DFT results

formula, symmetry, case, method, Curie-Weiss temperature by the fit to orders [K]
ZrVF6, Fm-3m, transition: Néel, r²SCAN+U fit to orders, -23